1. fcc platinum: PBE unit cell volume (4 atoms) 62.81 Å³
2. ThCu2As2 in P-3m1, No. 164: r2SCAN+rVV10 unit cell volume (Z = 1) 97.85 Å³
3. LiCu3I4 in Pnma, No. 62: HSE06+D3 unit cell volume 868.2 Å³, number of formula units Z 4
4. CaAuCuGe2 in I-4m2: PET-OMAD-S (machine-learned potential) unit cell volume (10 atoms) 184.9 Å³
5. Ca8Ga2As2Se7 in P-3m1, No. 164: r2SCAN+rVV10 unit cell volume 473.1 Å³, number of formula units Z 1
6. TiGe2O6 in C2, No. 5: rigid-ion Morse (force field) unit cell volume 317.2 Å³, number of atoms in the cell 18
7. Pd5Ru in Cmmm, No. 65: PBEsol unit cell volume 171.7 Å³, number of atoms in the cell 12
8. AgRe2O8 in P-1, No. 2: r2SCAN+rVV10 unit cell volume (Z = 1) 180.3 Å³, volume per atom 16.39 Å³
9. antiperovskite Tb3InN: PBE unit cell volume (5 atoms) 113.9 Å³
10. In2SiS3 in P-1, No. 2: HSE06 unit cell volume (Z = 2) 337.9 Å³
11. Na4In2PSb in Amm2, No. 38: PET-OMat-S (machine-learned potential) unit cell volume 421.3 Å³, number of atoms in the cell 16
12. CsNaMg2Sb2 in P4mm: PET-OMat-S (machine-learned potential) unit cell volume 211.0 Å³, number of atoms in the cell 6
13. Pb2TiHfO6 in P4/mmm: LDA unit cell volume 126.5 Å³, number of atoms in the cell 10
14. LaNdO2Te in I4mm, No. 107: HSE06 unit cell volume (Z = 2) 217.6 Å³
15. TaVCN in P31m, No. 157: r2SCAN unit cell volume (12 atoms) 121.0 Å³, volume per atom 10.08 Å³
16. LaPtSb in P6_3/mmc, No. 194: r2SCAN unit cell volume (6 atoms) 153.4 Å³, volume per atom 25.57 Å³
17. Ca2IrCu3 in R-3m: r2SCAN unit cell volume (hexagonal axes, 18 atoms) 301.5 Å³, volume per atom 16.75 Å³
18. GaSCl in P3m1: r2SCAN+rVV10 unit cell volume (Z = 1) 69.96 Å³
19. Ba7SrCaSi12O15(CN2)6N8 in P1, No. 1: PBE0 unit cell volume (Z = 1) 948.6 Å³
20. Fe3In4 in C2/m: PET-OMat-S (machine-learned potential) unit cell volume (42 atoms) 762.0 Å³
21. vacancy-ordered double perovskite Cs2SnCl6 in Fm-3m: rVV10 unit cell volume (36 atoms) 1093 Å³
22. Pt2CoNi5 in Immm, No. 71: EAM (force field) unit cell volume (Z = 2) 184.7 Å³, volume per atom 11.54 Å³
23. Rb2Li4O3 in I4/mmm, No. 139: optB86b-vdW unit cell volume 233.8 Å³, number of atoms in the cell 18
24. vacancy-ordered double perovskite cesium hexaiodotellurate: PBEsol unit cell volume (36 atoms) 1560 Å³
25. Ag2V3S6Te in P-62m, No. 189: PBEsol unit cell volume (12 atoms) 203.3 Å³, volume per atom 16.94 Å³
26. Al3AsSe3 in R3m, No. 160: PBEsol unit cell volume (hexagonal axes) 458.7 Å³, number of formula units Z 3
27. Ga3Al2As4Sb in R3m: LDA unit cell volume (hexagonal axes) 702.2 Å³, number of formula units Z 3
28. bismuth trisulfide in R-3m, No. 166: PET-MAD-S 1.6+D3(BJ) (machine-learned potential) unit cell volume (hexagonal axes, Z = 3) 389.3 Å³
29. Bi2Ge3O9 in P6_3/m, No. 176: vdW-DF2 unit cell volume (28 atoms) 459.5 Å³, volume per atom 16.41 Å³
30. TaNbC2 in P-3m1, No. 164: PBE unit cell volume 90.31 Å³, number of formula units Z 2, volume per atom 11.29 Å³
31. Cu3AgCl4 in I-42m, No. 121: HSEsol unit cell volume (Z = 2) 329.3 Å³
32. Pb2AlNbO6 in P4/mmm, No. 123: BEEF-vdW unit cell volume 126.4 Å³, number of atoms in the cell 10